DFT results

## Mg6ZnSb [#38]
r2SCAN results
interband imaginary permittivity ε″ at 3 eV: 8.1
interband imaginary permittivity ε″ at 5 eV: 1.7